First-principles data

Task: estimate the r²SCAN result for La$_{2}$Ag$_{3}$ZnSn$_{4}$ in P$\bar{4}$m2, #115.
Answer: energy above hull 25 meV/atom, cohesive energy 3.56 eV/atom, states at Fermi level 0.28 per eV per atom, unenhanced Sommerfeld coefficient 6.7 mJ/(mol K²), density 7.79 g/cm³ and formation energy with spin-orbit coupling -0.460 eV/atom